DFT results

compound, space group, case, method, result
HgCdSe2, Pmn21, "neutral Hg vacancy, Hg-rich", r2SCAN+rVV10, unrelaxed defect formation energy 2.69 eV; change in total magnetic moment 0.0 μ_B
triclinic Sr₃LaMn₂W₂O₁₂, "P1, no. 1", calculated at 300 K, r2SCAN+U, phononic part of the thermal conductivity for heat flow along the crystallographic a axis 2.7 W m-1 K-1; lattice thermal conductivity along the b axis 2.3 W m-1 K-1; lattice thermal conductivity along the c axis 2.9 W m-1 K-1
tetragonal Nd₆Zn₅, "I4/mmm, no. 139", -, DFT-r2SCAN, imaginary part of the interband dielectric function averaged over 800–2500 nm 36.6; average C_abs/V of a small sphere in water (λ = 700–1350 nm) 5.4 μm² per μm³; average C_abs/V of a small sphere in water (λ = 400–700 nm) 16.4 μm² per μm³
tetragonal SrPd₂SnP, "P4/nmm, no. 129", -, DFT-r2SCAN, product of resistivity and electron mean free path along the least favourable axis 14.9 ×10⁻¹⁶ Ω m²